DFT results

| Crystal | Symmetry | Functional | Result |
|---|---|---|---|
| silver hexacyanoiridate | C2/m, monoclinic | r2SCAN meta-GGA | net magnetic moment 0.00 μB per formula unit |
| Nb$_{2}$O$_{7}$Si | P4$_{2}$/mcm, tetragonal | r²SCAN+rVV10 | total magnetic moment 0.00 μB/formula unit |